HSE06 hybrid DFT gives perovskite CoInO3 in Pnma, No. 62 a theoretical minimum direct band gap of 3.03 eV and a theoretical energy gap including spin-orbit interaction of 3.03 eV. HSE06 hybrid DFT predicts that BeF6Sn2 in C2/c, No. 15 has a theoretical minimum direct band gap of 5.36 eV, a theoretical energy gap including spin-orbit interaction of 5.22 eV and a theoretical lowest direct energy gap with spin–orbit effects of 5.33 eV.